Q: What does r2SCAN+rVV10 give for H₂OF₃ (space group C2)?
A: The unit cell volume (Z = 4) is 246.2 Å³.

Q: What does DFT-r2SCAN give for Ba₃RaPd₂O₆ (space group C2)?
A: The volume of the unit cell is 428.5 Å³, the number of atoms in the cell is 24 and the volume per atom is 17.85 Å³.